DFT results

| crystal | space group | theory | result |
|---|---|---|---|
| Y<sub>2</sub>AsSe | R-3m | DFT-r2SCAN | energy above hull 0.0 meV/atom; cohesive energy 5.39 eV/atom; states at Fermi level 0.34 per eV per atom; unenhanced Sommerfeld coefficient 3.20 mJ/(mol K²); density 5.65 g/cm³ |
| ZrNbGa | P4/nmm | PBEsol+DMFT | electronic heat capacity coefficient γ 5.877 mJ/(mol K²) |
| Pd<sub>2</sub>P | Fm-3m | DFT-r2SCAN | energy above hull 73 meV/atom; cohesive energy 4.30 eV/atom; states at Fermi level 0.62 per eV per atom; unenhanced Sommerfeld coefficient 4.38 mJ/(mol K²); density 8.79 g/cm³ |
| Sc<sub>6</sub>BBi<sub>2</sub> | Fm-3m | DFT-r2SCAN | energy above hull 76 meV/atom; cohesive energy 4.40 eV/atom; states at Fermi level 0.65 per eV per atom; unenhanced Sommerfeld coefficient 13.86 mJ/(mol K²); density 5.84 g/cm³; formation energy with spin-orbit coupling -0.487 eV/atom |